First-principles data

At the r2SCAN meta-GGA level, tetragonal Cu4MgP3 (P4/mmm) shows an electrons per atom (filled shells, Cu 3d) of 9.7, a band centre from the Fermi level (filled shells, Cu 3d) of -3.75 eV, an electrons per atom (filled shells, P 3p) of 4.3 and a band centre from the Fermi level (filled shells, P 3p) of -4.85 eV.

According to r2SCAN meta-GGA, monoclinic Ga5Ag13 (Pm) has an electrons per atom (filled shells, Ag 4d) of 9.8, a band centre from the Fermi level (filled shells, Ag 4d) of -5.17 eV, an electrons per atom (filled shells, Ga 4s) of 1.4, a band centre from the Fermi level (filled shells, Ga 4s) of -6.57 eV, an electrons per atom (filled shells, Ga 4p) of 2.5 and a band centre from the Fermi level (filled shells, Ga 4p) of -3.64 eV.

According to r2SCAN meta-GGA, chiolite Al3Na5F14 has an electrons per atom (filled shells, Al 3p) of 0.5, a band centre from the valence band top (filled shells, Al 3p) of -3.37 eV, an electrons per atom (filled shells, F 2p) of 5.7 and a band centre from the valence band top (filled shells, F 2p) of -1.72 eV.

According to r2SCAN meta-GGA, tetragonal Cu2La2AsO2S (P4mm) has an electrons per atom (filled shells, S 3p) of 4.9 and a band centre from the Fermi level (filled shells, S 3p) of -3.83 eV.

According to r2SCAN meta-GGA, orthorhombic GdRb2F5 (Pnma) has an electrons per atom (filled shells, F 2p) of 5.7 and a band centre from the valence band top (filled shells, F 2p) of -1.25 eV.

According to r2SCAN meta-GGA, La4Ru2Rh (Fdd2) has an electrons per atom (filled shells, La 5d) of 2.1, a band centre from the Fermi level (filled shells, La 5d) of -2.07 eV, an electrons per atom (filled shells, La 4f) of 0.2, a band centre from the Fermi level (filled shells, La 4f) of -1.62 eV, an electrons per atom (filled shells, Ru 4d) of 7.4 and a band centre from the Fermi level (filled shells, Ru 4d) of -1.85 eV.

At the r2SCAN meta-GGA level, Y2Ru3 (Cmce) shows an electrons per atom (filled shells, Y 4d) of 1.9, a band centre from the Fermi level (filled shells, Y 4d) of -2.20 eV, an electrons per atom (filled shells, Ru 4d) of 7.3 and a band centre from the Fermi level (filled shells, Ru 4d) of -2.58 eV.

At the r2SCAN meta-GGA level, monoclinic PdLa4C (C2/c) shows an electrons per atom (filled shells, La 5d) of 2.1, a band centre from the Fermi level (filled shells, La 5d) of -1.59 eV, an electrons per atom (filled shells, La 4f) of 0.2, a band centre from the Fermi level (filled shells, La 4f) of -1.58 eV, an electrons per atom (filled shells, Pd 4d) of 9.2 and a band centre from the Fermi level (filled shells, Pd 4d) of -3.51 eV.

At the r²SCAN+rVV10 level, monoclinic Pu2PaNa3Se6 (C2/m) shows an electrons per atom (filled shells, Se 4p) of 4.6 and a band centre from the Fermi level (filled shells, Se 4p) of -3.65 eV.

At the r2SCAN meta-GGA level, cubic Fe4ZrSb (F-43m) shows an electrons per atom (filled shells, Sb 5p) of 3.7 and a band centre from the Fermi level (filled shells, Sb 5p) of -4.51 eV.

According to r2SCAN meta-GGA, hexagonal Co3UB2 (P6/mmm) has an electrons per atom (filled shells, B 2p) of 2.5 and a band centre from the Fermi level (filled shells, B 2p) of -4.26 eV.

At the r2SCAN meta-GGA level, orthorhombic potassium barium phosphate (Pnma) shows an electrons per atom (filled shells, K 3p) of 6.0, a band centre from the valence band top (filled shells, K 3p) of -11.72 eV, an electrons per atom (filled shells, Ba 5p) of 5.9, a band centre from the valence band top (filled shells, Ba 5p) of -10.16 eV, an electrons per atom (filled shells, P 3p) of 1.1 and a band centre from the valence band top (filled shells, P 3p) of -4.39 eV.

According to r2SCAN meta-GGA, rhombohedral Ga3ZnSc4 (R-3m) has an electrons per atom (filled shells, Sc 3d) of 2.0, a band centre from the Fermi level (filled shells, Sc 3d) of -1.85 eV, an electrons per atom (filled shells, Zn 3d) of 9.9, a band centre from the Fermi level (filled shells, Zn 3d) of -7.49 eV, an electrons per atom (filled shells, Ga 4s) of 1.3 and a band centre from the Fermi level (filled shells, Ga 4s) of -6.71 eV.

At the r²SCAN+U level, cubic NpCrRa2O6 (Fm-3m) shows an electrons per atom (filled shells, Cr 3d) of 4.1, a band centre from the valence band top (filled shells, Cr 3d) of -2.60 eV, an electrons per atom (filled shells, Np 6d) of 1.8, a band centre from the valence band top (filled shells, Np 6d) of -4.15 eV, an electrons per atom (filled shells, Np 5f) of 3.7 and a band centre from the valence band top (filled shells, Np 5f) of -1.96 eV.

According to r2SCAN meta-GGA, monoclinic Pb2Cd2RbCs3 (Pm) has an electrons per atom (filled shells, Cs 5p) of 6.0, a band centre from the valence band top (filled shells, Cs 5p) of -10.20 eV, an electrons per atom (filled shells, Rb 4p) of 6.0, a band centre from the valence band top (filled shells, Rb 4p) of -12.83 eV, an electrons per atom (filled shells, Cd 4d) of 10 and a band centre from the valence band top (filled shells, Cd 4d) of -8.79 eV.

According to r2SCAN meta-GGA, Mg7In4Sn (P-3m1) has an electrons per atom (filled shells, Sn 5p) of 3.3 and a band centre from the Fermi level (filled shells, Sn 5p) of -3.13 eV.

At the r²SCAN+rVV10 level, orthorhombic ZrBi2S5 (Cmcm) shows an electrons per atom (filled shells, Bi 6s) of 1.9, a band centre from the valence band top (filled shells, Bi 6s) of -10.10 eV, an electrons per atom (filled shells, Bi 6p) of 2.1, an electrons per atom (filled shells, Zr 4d) of 2.6, an electrons per atom (filled shells, S 3p) of 4.7 and a band centre from the valence band top (filled shells, S 3p) of -2.46 eV.

At the r2SCAN meta-GGA level, orthorhombic Zn5PtCa2 (Cmcm) shows an electrons per atom (filled shells, Pt 5d) of 9.5, a band centre from the Fermi level (filled shells, Pt 5d) of -2.90 eV, an electrons per atom (filled shells, Zn 3d) of 10 and a band centre from the Fermi level (filled shells, Zn 3d) of -7.49 eV.

According to r2SCAN meta-GGA, monoclinic KCON5 (P21/c) has an electrons per atom (filled shells, K 3p) of 6.0, a band centre from the valence band top (filled shells, K 3p) of -11.98 eV, an electrons per atom (filled shells, C 2p) of 2.0, a band centre from the valence band top (filled shells, C 2p) of -5.73 eV, an electrons per atom (filled shells, O 2p) of 4.6 and a band centre from the valence band top (filled shells, O 2p) of -2.94 eV.

At the r²SCAN+U level, MgV4O8 (Pm) shows an electrons per atom (filled shells, V 3d) of 3.0, a band centre from the valence band top (filled shells, V 3d) of -3.50 eV, an electrons per atom (filled shells, O 2p) of 5.0 and a band centre from the valence band top (filled shells, O 2p) of -4.69 eV.

At the r2SCAN meta-GGA level, monoclinic YbHF10B2 (P21/m) shows an electrons per atom (filled shells, Yb 5d) of 0.9, a band centre from the valence band top (filled shells, Yb 5d) of -3.79 eV, an electrons per atom (filled shells, Yb 4f) of 13, a band centre from the valence band top (filled shells, Yb 4f) of -1.12 eV, an electrons per atom (filled shells, B 2p) of 0.8 and a band centre from the valence band top (filled shells, B 2p) of -5.46 eV.

At the r2SCAN meta-GGA level, orthorhombic Cu4La3Si4 (Immm) shows an electrons per atom (filled shells, Si 3p) of 3.2 and a band centre from the Fermi level (filled shells, Si 3p) of -2.63 eV.

According to r2SCAN meta-GGA, tetragonal Sn3Ni2Sc (I4/mmm) has an electrons per atom (filled shells, Sc 3d) of 1.8, a band centre from the Fermi level (filled shells, Sc 3d) of -1.73 eV, an electrons per atom (filled shells, Ni 3d) of 9.0, a band centre from the Fermi level (filled shells, Ni 3d) of -2.01 eV, an electrons per atom (filled shells, Sn 5s) of 1.4 and a band centre from the Fermi level (filled shells, Sn 5s) of -7.86 eV.

At the r2SCAN meta-GGA level, Sr2AlRuO6 (R-3m) shows an electrons per atom (filled shells, Al 3p) of 0.6, a band centre from the valence band top (filled shells, Al 3p) of -4.57 eV, an electrons per atom (filled shells, Ru 4d) of 5.6, a band centre from the valence band top (filled shells, Ru 4d) of -4.33 eV, an electrons per atom (filled shells, O 2p) of 5.1 and a band centre from the valence band top (filled shells, O 2p) of -2.93 eV.